Computed values

compound; space group; functional; result
LiRh3B; Pm-3m; DFT-r2SCAN; "theoretical density 8.22 g/cc; decomposition energy (negative if stable) 235 meV atom⁻¹; atomisation energy per atom 4.95 eV atom⁻¹; N(E_F) 0.88 per eV per atom"
ScAuF6; Cmcm, #63; r²SCAN+rVV10; "theoretical density 4.81 g/cc; decomposition energy (negative if stable) 44 meV atom⁻¹; atomisation energy per atom 4.34 eV atom⁻¹"